First-principles data

When ordered Zn0.5Hg0.5Se (Cm, no. 8) is calculated with r²SCAN, the hole mass (harmonic mean over directions) is 0.111 m_e and the highest zone-centre vibration of the computed cell is 212.1 cm⁻¹.